Task: estimate the r2SCAN0 result for PbCs$_{2}$O$_{2}$ [P$\bar{1}$].
Answer: calculated minimum direct band gap 3.591 eV

Q: What does r2SCAN give for BaPdI$_{4}$O$_{12}$ [P1]?
A: The electronic contribution to the dielectric constant is 3.88, the ionic permittivity is 4.71, the RI is 1.97, the optical birefringence is 0.317, the reflectance R (hν < E$_{g}$) is 0.107 and the high-frequency polarizability α$_{∞}$ is 35.6 Å³ per formula unit.

Task: estimate the r2SCAN+rVV10 result for hexagonal WSe$_{2}$ (0001) with a cubic PtP$_{2}$ (100) overlayer.
Answer: work of separation W$_{sep}$ 0.357 J m⁻², minimum interfacial distance 3.23 Å and interface dipole 0.366 eV

Task: estimate the r2SCAN result for PdMg$_{3}$ [Pnma].
Answer: minimum Mg–Pd interatomic distance 2.67 Å